Crystal, Symmetry, Case, Method, Remark, Result
MgCdO2, R3m, +3.6% biaxial strain in the (0001) plane, PET-OMat-S (machine-learned potential), -, strain energy 18.41 meV atom⁻¹; mean in-plane stress (negative in compression) 5.435 GPa
AlWO4, Cmmm, -0.75% biaxial strain in the (001) plane, MACE-MPA-0 (machine-learned potential), doubtful: it relaxed to a cell whose proportions differ from the given one's by over 8%, strain energy 1.335 meV atom⁻¹; mean in-plane stress (negative in compression) -2.701 GPa
BeO, P42/mnm, "+2% biaxial strain in the (110) plane, other dimensions held", DFT-PBEsol, -, strain energy 8.505 meV atom⁻¹; mean in-plane stress (negative in compression) 9.888 GPa
ordered PbS0.25Te0.75, R-3m, -3% biaxial strain in the (0001) plane, GFN1-xTB (tight binding), -, strain energy 12.41 meV atom⁻¹; mean in-plane stress (negative in compression) -2.267 GPa
ordered Cd0.75Zn0.25Te, Amm2, "+3% uniaxial strain along [100], other dimensions held", bond-order (force field), -, "strain energy 5.813 meV atom⁻¹; uniaxial stress (+ tensile, − compressive) 1.895 GPa"
InAlCl6, C2, "+1% biaxial strain in the (001) plane, other dimensions held", vdW-DF-cx, -, strain energy 1.180 meV atom⁻¹; mean in-plane stress (negative in compression) 0.719 GPa
strontium aluminum niobate (Sr2AlNbO6), Fm-3m, +1.6% uniaxial strain along [110], PET-OMat-S (machine-learned potential), -, "strain energy 2.452 meV atom⁻¹; uniaxial stress (+ tensile, − compressive) 3.973 GPa"
ordered In0.75Ga0.25Sb, I-42m, "+2% uniaxial strain along [110], other dimensions held", MS1, -, "strain energy 3.132 meV atom⁻¹; uniaxial stress (+ tensile, − compressive) 1.451 GPa"